First-principles data

Q: What does r²SCAN give for Sc₆Sn₂CN (space group P4/mmm, #123) (remark: metallic, and in good metals electrons carry most of the heat)?
A: The Pugh's ductility index (B/G) is 1.29, the longitudinal acoustic velocity is 6.80 km s⁻¹, the transverse wave speed cT is 4.20 km s⁻¹, the average speed of sound is 4.63 km s⁻¹, the characteristic Debye temperature Θ is 526 K and the amorphous limit of the lattice thermal conductivity is 1.2 W/m-K.

Q: What does r²SCAN give for a self-trapped electron in BaTiO3 (space group Amm2) (remark: By its imaginary polar vibration the perfect crystal would distort at 0 K, and these numbers are for the undistorted form)?
A: The trapping energy is 0.12 eV, the level position below the CBM is 0.89 eV and the distortion energy E_dist is 0.77 eV.

Task: estimate the r²SCAN+U+rVV10 result for NaBiVCl₆ (space group P3̄1c, #163).
Answer: energy above hull (E_hull) 7 meV per atom, theoretical density 3.58 g/cm3 and energy of formation including the spin-orbit interaction -1.460 eV per atom

Task: estimate the HSE result for AgZn₅Ga₄ (space group R3̄m, #166).
Answer: electronic density of states near the Fermi level (within about 0.2 eV) 0.233 states/eV per atom

Task: estimate the GGA-PBEsol result for Sb substituting for Ta in Ta3Sn (space group Pm-3n) (1 in 24).
Answer: electronic density of states near the Fermi level (within about 0.4 eV) 0.794 states/eV per atom

Task: estimate the r²SCAN result for Fe₂GaV (space group Fm3̄m, #225) (-1.5% biaxial strain in the (001) plane).
Answer: theoretical density 8.657 g/cm3, avg. NN distance rNN 2.437 Å, distance from gallium to the closest atom in its first coordination shell 2.437 Å, longest Ga bond length in the first coordination shell 2.437 Å and strain along the (001) plane normal 1.182 %

Q: What does HSE give for SrWN3 (space group P1)?
A: The computed bandgap energy is 1.98 eV.

Task: estimate the r²SCAN result for Ti₆Fe₅Ni (space group Cmmm, #65).
Answer: computed bandgap energy 0.00 eV

Task: estimate the HSE result for a (010)-oriented surface of BaMgTe₂O₇ (space group Ama2, #40) (outermost layer Ba, subsurface 2 O, from the bulk band edges).
Answer: CBM depth below vacuum 2.26 eV

Task: estimate the GGA-PBEsol result for InGa2AlP4 (space group I-4).
Answer: V/N 21.4 Å³ per atom

Task: estimate the r²SCAN result for La2MgGe2 (space group P4/mbm).
Answer: Drude plasma frequency 2.26 eV, rms Fermi velocity ⟨v_F²⟩^(1/2) 3.90 ×10⁵ m/s, ρλ 38.5 ×10⁻¹⁶ Ω m², minimum plasma energy ħω_p 2.14 eV, maximum plasma frequency 2.48 eV and ρ0λ along the best axis 33.5 ×10⁻¹⁶ Ω m²

Q: What does r²SCAN give for a (001)-oriented surface of Sc₅ZrZn₄ (space group P4/mmm, #123) (outermost layer Sc, subsurface Zn, Sc, Zn and Sc and, on the other side, outermost layer Zn, subsurface Sc and Zr)?
A: The average surface formation energy is 1.59 J/m2 and the average of the principal surface stresses (mean of both faces, tension positive) is 1.2 N/m.

Q: What does r²SCAN give for Zr₃Pd₃In₂Al (space group Amm2, #38)?
A: The V/N is 18.9 Å³ per atom.

Q: What does GGA-PBEsol give for a (110)-oriented surface of Fr₂Te₃ (space group Cmc2₁, #36) (13.9 Å film)?
A: The CBM depth below vacuum is 3.28 eV.

Task: estimate the r²SCAN with HSE06 band edges result for Ge vacancy in LiAlGe (space group F-43m) (in the growth that favours it most) (remark: further charges may be stable).
Answer: midgap formation energy 2.67 eV

Task: estimate the r²SCAN+rVV10 result for K₂Y₂PaSe₆ (space group C2/m, #12).
Answer: absolute difference between majority- and minority-spin VBM energies 1.73 eV and opposite-spin conduction band edge above the CBM 0.10 eV

Q: What does r²SCAN+rVV10 give for C16H16O2S (space group P-1)?
A: The energy above hull (E_hull) is 130 meV per atom, the crystal binding energy relative to isolated atoms is 5.01 eV per atom and the theoretical density is 1.41 g/cm3.

Q: What does r²SCAN+rVV10 give for a niobium (111)/SrZn₂P₂ (0001) junction (remark: this method failed a lab check: work of separation)?
A: The work of separation is 2.73 J/m2.

Q: What does PET-OMAD-S (machine-learned potential) give for MgYPd₂ (space group Fm3̄m, #225)?
A: The shear modulus (VRH average) is 24.52 GPa, the aggregate Young's modulus Y (VRH) is 67.67 GPa, the stiffness matrix element C11 is 121.2 GPa, the stiffness matrix element C12 is 80.25 GPa, the stiffness matrix element C44 is 27.68 GPa and the polycrystalline Poisson's ratio ν (Hill average) is 0.380.

Task: estimate the r²SCAN result for Ni5Ir2Ga (space group Fmmm).
Answer: volume-normalized absorption cross section of a small nanosphere in water (400–700 nm) 13 μm²/μm³ and volume-normalized absorption cross section of a small nanosphere in water (700–1350 nm) 3.2 μm²/μm³

Task: estimate the r²SCAN result for Sc3SnCN (space group P-3m1).
Answer: total magnetic moment per atom 0.03 μB per atom

Task: estimate the PET-OMat-S (machine-learned potential) result for Fe₃Ni₇ (space group C2/m, #12) (+4.5% biaxial strain in the (001) plane, other dimensions held).
Answer: strain energy per atom 52.47 meV per atom and mean biaxial stress (tension positive) 15.35 GPa

Task: estimate the r²SCAN result for YMg₄Nb₃ (space group P4/mmm, #123).
Answer: bulk modulus B 58 GPa

Task: estimate the r²SCAN result for LiRhSnO₄ (space group Imma, #74).
Answer: per-atom electron population of the occupied O(2p) states 5.0 and occupied O 2p band center relative to the valence band maximum -3.99 eV

Task: estimate the r²SCAN result for TaNbVN₃ (space group P3m1, #156) (+1% biaxial strain in the (0001) plane).
Answer: unit cell dimension a 2.920 Å, cell parameter along the c axis 8.379 Å, theoretical density 9.846 g/cm3, avg. NN distance rNN 2.173 Å, distance from nitrogen to the closest atom in its first coordination shell 2.126 Å and longest N bond length in the first coordination shell 2.229 Å

Task: estimate the r²SCAN result for Au₂ZnSb (space group C2/m, #12).
Answer: g(EF) 0.35 per eV per atom

Q: What does r²SCAN give for a (100)-oriented surface of LaIr₂GaGe (space group P4/nmm, #129) (12.6 Å film)?
A: The specific surface energy is 1.39 J/m2.

Task: estimate the r²SCAN+rVV10 result for SmH2Br (space group R-3m) (remark: 4f levels left out).
Answer: energy above hull (E_hull) 0.0 meV per atom and theoretical density 5.82 g/cm3

Task: estimate the r²SCAN result for Ni5Ir2Zn (space group Fmm2).
Answer: shear elastic modulus 83.2 GPa, tensile modulus 223 GPa, Poisson's ratio 0.34, theoretical density 13 g/cm3, bulk modulus −V(∂P/∂V) 228 GPa and AU 0.52

Q: What does r²SCAN give for Ta₄Ru (space group I4/m, #87)?
A: The bulk modulus B is 230 GPa.

Task: estimate the r²SCAN result for LaYbSn (space group I4/mmm, #139).
Answer: average QTAIM atomic volume of La 27.8 Å^3, average QTAIM atomic volume of Yb 23.3 Å^3 and average QTAIM atomic volume of Sn 45.8 Å^3

Task: estimate the r²SCAN result for the 193Ir nuclear gamma resonance (NGR) spectrum of Ir₂ZnSi (space group Fm3̄m, #225).
Answer: iridium isomer shift referenced to metallic iridium -1.09 mm/s and Mössbauer quadrupole splitting of iridium 0.00 mm/s